Simulation summary

When orthorhombic GeSiO$_{4}$ (space group Cmmm) is calculated with DFT (PBEsol), the mean electronic dielectric constant ε$_{∞}$ is 3.928 and the direction-averaged n(0) is 1.982.
We ran DFT (PBEsol) on orthorhombic CSi$_{3}$ (space group Cmcm) and found that its density of states N(E) averaged over approximately E$_{F}$ ± 0.2 eV is 0.217 states/eV per atom.